Task: estimate the r²SCAN+rVV10 result for La3 S3 Se1 (R-3, no. 148).
Answer: stiffness matrix element C15 1.4 GPa

Task: estimate the r²SCAN+rVV10 result for Bi1 Cr1 In2 S6 (P21/m, no. 11).
Answer: stiffness matrix element C44 18.6 GPa, stiffness matrix element C55 15.8 GPa, stiffness matrix element C66 16.1 GPa, stiffness matrix element C15 -1.0 GPa, stiffness matrix element C25 3.3 GPa and stiffness matrix element C35 9.2 GPa